Y₆Ge₂BiSe₃ (space group C2/m) by r2SCAN+rVV10 => energy above hull 37 meV/atom, cohesive energy 5.37 eV/atom, states at Fermi level 0.19 per eV per atom, unenhanced Sommerfeld coefficient 5.3 mJ/(mol K²), density 6.05 g/cm³, formation energy with spin-orbit coupling -1.626 eV/atom